Computed values

Calculations on CaCu5-type lanthanum pentanickel(0001) (outermost layer LaNi$_2$, subsurface 3 Ni and, on the other side, outermost layer 3 Ni, subsurface LaNi$_2$) with r²SCAN yield a mean specific surface energy of 1.99 J/m^2 and a mean direction-averaged surface stress (tensile positive) of 1.7 N/m.
With r2SCAN+rVV10, we obtain for Y$_3$SnTe$_2$ [Immm, No. 71] a C$_{11}$ of 109 GPa, a C$_{12}$ of 16.6 GPa, a C$_{13}$ of 59.4 GPa, a C$_{22}$ of 166 GPa, a C$_{23}$ of 16.9 GPa and a C$_{33}$ of 106 GPa.
With r2SCAN+rVV10, we obtain for amorphous As42Sb6Se52 (remark: a learned potential made the glass) a dens. of 4.55 g/cm³.
Calculations on BiAlO$_3$ [R-3, No. 148] with HSE yield a theoretical E$_g$ (direct) of 4.50 eV, a theoretical band gap including spin-orbit coupling of 3.96 eV and a theoretical minimum vertical band gap in the presence of SOC of 4.40 eV.
Calculations on C$_9$H$_{13}$NO$_6$S [P2$_1$, No. 4] with r2SCAN+rVV10 yield a m$_e$* (DOS) of 10 m_0, an effective density of states at the conduction band edge at room temperature of 8.3e+20 cm^-3, an energy separation between the two lowest conduction bands of 0.00 eV, a m$_h$ of 17 m_0, a density-of-states mass m$_d$* for holes of 12 m_0 and a N$_v$ at room temperature of 9.9e+20 cm^-3.
Calculations on SrCdCoF$_6$ [P-31c, No. 163] with r2SCAN+U yield a μ_Co of 2.65 μB.
With rev-vdW-DF2, we obtain for ClF·HF [P2$_1$, No. 4] a ΔH$_f$ of -1.0 eV atom⁻¹.
Calculations on VRh$_2$Pt [P4/mmm, No. 123] with r2SCAN with spin–orbit coupling yield a μ$_{orb}$ of V (spins ∥ a) of -0.008 μB.
Calculations on K2NbRuO6 [Fm-3m] with MACE-MPA-0 (machine-learned potential) yield an arithmetic mean of the Voigt and Reuss shear moduli of 82.08 GPa, a VRH Young's modulus of 209.7 GPa, an elastic stiffness coefficient c$_{11}$ of 308.7 GPa, an elastic stiffness coefficient c$_{12}$ of 80.85 GPa, an elastic stiffness coefficient c$_{44}$ of 65.76 GPa and a Poisson's ratio (Hill) of 0.277.
With r2SCAN+rVV10, we obtain for SiSTe [P2/m, No. 10] a ΔH$_f$ of -0.3 eV atom⁻¹.
Calculations on Ga$_4$Al$_5$(010) [Cmmm, No. 65] (outermost layer Ga$_2$Al, subsurface 3 Al) with r²SCAN yield a work function Φ of 4.4 eV.
Calculations on a trigonal HfS$_2$(0001)/orthorhombic Sr$_2$Ge(001) junction with r2SCAN+rVV10 with HSE06 band edges yield a valence band step from the substrate to the film of -1.48 eV and a conduction band step from the substrate to the film of -0.413 eV.
Calculations on Zr$_4$PN$_2$ [Cmcm, No. 63] with r²SCAN yield a mean Bader effective charge Q$_B$ of Zr of 1.50 e, a mean Bader effective charge Q$_B$ of P of -2.00 e and a mean Bader effective charge Q$_B$ of N of -1.96 e.
With r²SCAN, we obtain for La$_3$GaSi$_3$ [Imm2, No. 44] a ρλ figure of merit along the worst transport axis of 46.4 ×10⁻¹⁶ Ω m² and a current spin polarization of 13 %.
Calculations on Li$_2$TlTmCl$_6$ [R-3, No. 148] with r2SCAN+rVV10 yield a ΔE(VB1–VB2) of 0.52 eV.
Calculations on Al$_2$Si$_2$SbP [Pc, No. 7] (periodic 2/2 multilayer) with HSE yield a mass per unit volume of 3.163 g/cm³, an average nearest-neighbor distance of 2.401 Å, a lattice parameter a of 9.910 Å, a lattice parameter b of 8.033 Å, a cell parameter along the c axis of 6.933 Å and a β (conventional cell) of 90.08 °.
With r2SCAN+rVV10, we obtain for RbK2CdCl5 [Immm] an electric field gradient V$_{zz}$ at Rb of 2.08 ×10²¹ V/m², an asymmetry parameter of the electric field gradient at Rb of 0.76, an abs(C$_Q$) for Rb of 6.73 MHz, a frequency of the uppermost Rb NQR line of 3.67 MHz, an electric field gradient V$_{zz}$ at K of -1.38 ×10²¹ V/m² and an asymmetry parameter of the electric field gradient at K of 0.24.
Calculations on In2Ga3Al2Sb7 [R3m] with r²SCAN (remark: without LO-TO splitting) yield a highest phonon wavenumber at q = 0 (without LO–TO splitting) of 322 cm-1.
Calculations on Ni2SeS [Cmm2] with r²SCAN yield an Im ε$_{inter}$ at ħω = 0.5 eV of 52, an Im ε$_{inter}$ at ħω = 0.75 eV of 32, an Im ε$_{inter}$ at ħω = 1 eV of 26, an Im ε$_{inter}$ at ħω = 1.25 eV of 19, an Im ε$_{inter}$ at ħω = 1.5 eV of 14 and an Im ε$_{inter}$ at ħω = 2 eV of 6.6.
With PBEsol with spin–orbit coupling, we obtain for W2CoB2 [Immm] an EPC constant λ of 0.31, a share of the total EPC constant due to the three lowest-frequency phonon branches of 23 %, a T$_c$ of 0.00 K, a T$_c$ (anisotropic) of 0.10 K, a Sommerfeld constant γ including the electron-phonon factor (1 + λ) of 8.0 mJ/(K² mol of formula units) and a DOS at E$_F$ summed over both spin channels of 0.52 per eV per atom.
With PET-OMat-S (machine-learned potential), we obtain for Ga$_5$PAsSb$_3$ [R3m, No. 160] (+0.5% uniaxial deformation along [11-20]) (remark: without LO-TO splitting) a highest phonon wavenumber at q = 0 (without LO–TO splitting) of 328 cm-1.
With SevenNet-0+D3(BJ) (machine-learned potential), we obtain for LuSbI$_6$ [C2, No. 5] ((001) biaxial strain, ε = +2%) a mean atomic volume of 41 Å^3/atom.
With r²SCAN, we obtain for Mg2CdO3 [Cc] (remark: signs depend on the cell's orientation) a piezoelectric polarisation per unit strain, e$_{11}$ of 0.65 C/m2, a piezoelectric polarisation per unit strain, e$_{12}$ of -0.68 C/m2, a piezoelectric polarisation per unit strain, e$_{13}$ of 0.00 C/m2, a piezoelectric polarisation per unit strain, e$_{15}$ of 0.44 C/m2, a piezoelectric polarisation per unit strain, e$_{24}$ of 0.45 C/m2 and a piezoelectric polarisation per unit strain, e$_{26}$ of -0.65 C/m2.
Calculations on La5NS4 [R-3m] with r²SCAN yield a wavelength of the dip in reflectivity of 530 nm and a reflectivity at the dip of 10 %.
With r²SCAN, we obtain for Ca4P2O [I4/mmm] a phosphorus 3p occupation number per atom of 5.0, a band center ε_3p − E$_{VBM}$ of occupied P states of -1.22 eV, an oxygen 2p occupation number per atom of 5.4 and a band center ε_2p − E$_{VBM}$ of occupied O states of -3.69 eV.
Calculations on a (10-10) slab of CTAS (calcium tantalum aluminum silicate) (outermost layer O, subsurface Ca, from the bulk band edges) with HSE yield a surface EA of 2.2 eV.
With r2SCAN+D3(BJ), we obtain for a lanthanum-on-hafnium substitution (LaHf) (site 4 of 4) in Hf$_4$TaSe$_5$Te$_5$ [P3m1, No. 156] (sublattice concentration 1/12) a density of states within about 0.4 eV of the Fermi energy of 0.280 states/eV per atom.
With r²SCAN, we obtain for La2Zn3Al6 [P-62m] an Im ε$_{inter}$ at ħω = 3 eV of 19 and an Im ε$_{inter}$ at ħω = 5 eV of 6.6.
Calculations on BaScSi [P4/nmm, No. 129] (start: r²SCAN) with G₀W₀@r2SCAN yield an excited-electron lifetime at 2 eV from one-shot GW of 2.4 fs, an electron IMFP at 2 eV (G0W0) of 0.5 nm, a G0W0 hole lifetime at 2 eV of 5.1 fs, a hole IMFP at 2 eV (G0W0) of 1.0 nm and an electron IMFP at 5 eV (G0W0) of 0.3 nm.
With r2SCAN+rVV10, we obtain for C16H28Cu4I4N4O2S2 [P-1] a hole band mass in a direction inclined at 5° to [100] of 3.0 m_0 and an effective hole mass along a direction 9 degrees from the crystallographic b axis of 37 m_0.
With r2SCAN+U shifted to the HSE06 gap, we obtain for MnTe$_6$O$_{13}$ [R-3, No. 148] a n$_∞$ of 2.17, a high-frequency dielectric constant ε$_∞$ of 4.70, an index of refraction n for 589 nm light of 2.25, an optical birefringence (λ → ∞) of 0.074, a Δn(589 nm) of 0.089 and an Abbe number of 20.
With r²SCAN, we obtain for CuNb$_2$O$_6$ (copper(II) niobate) [I4$_1$/amd, No. 141] a ΔH$_f$ of -2.4 eV atom⁻¹.